compound; symmetry; theory; remark; result
tetragonal Al3 Co1 Cu8 Ti4; P4/mmm; HSE06; "doubtful: the cells may be in different spin or electronic states, so their differences needn't come from the stated change; another spin order may be lower"; net moment per formula unit 5.74 μB
rhombohedral Cr1 F6 Rb1; R-3; r2SCAN; -; net moment 1.00 μB/formula unit
Ti2TaIr; Ama2; r2SCAN; -; magnetic moment 0.00 μB per formula unit
rhombohedral Co3 Ni3 Pt2; R-3m; r2SCAN+rVV10; -; total magnetic moment 9.05 μB/formula unit
monoclinic B1 N2 Na3; C2/m; r2SCAN; -; net moment 0.00 μB/formula unit
monoclinic Ge1 N3 P1; Cc; r2SCAN; -; net magnetic moment 0.00 μB per formula unit
cubic Ca1 Pd7; Fm-3m; MS2; the magnetic order is undecided; magnetic moment 1.29 μB/formula unit
cubic Pt1 V1; Pm-3m; r2SCAN+rVV10; -; net moment per formula unit 2.75 μB
orthorhombic Fe5 Ni3 Pd1 Pt1; Amm2; HSE06; another spin order may be lower; total magnetic moment 18.34 μB/formula unit
cubic Gd1 Pt2; Fd-3m; BLYP; in its own antiferromagnetic order; total spin moment 0.00 μB per formula unit
LiV2O4 spinel; -; PBEsol; -; magnetic moment per formula unit 2.68 μB
tetragonal Be1 Cu2 Si1 Te4; I-42m; HSE06; -; total magnetic moment per formula unit 0.00 μ_B
β-AgI; P6_3mc; r2SCAN+rVV10; -; net magnetic moment 0.00 μB per formula unit
tetragonal Br9 N2 Rb3; P4/mmm; r2SCAN; -; magnetic moment per formula unit 0.00 μB
CaVSnO5; C2/c; PBE+U; other calculations of this phase find no net moment; magnetic moment 1.00 μB/formula unit
orthorhombic Ga4 Ge2 K1 Pt1; Pmm2; r2SCAN+rVV10; -; magnetic moment 0.00 μB/formula unit